Calculated properties

PBEsol gives Sr2H2BrCl (P4mm, no. 99) a conventional cell volume (Z = 1) of 119.7 Å³ and a volume per atom of 19.95 Å³.
r2SCAN gives ScBi2Rb2CsO6 (P-3m1, no. 164) a conventional cell volume of 247.6 Å³ and a number of atoms in the cell of 12.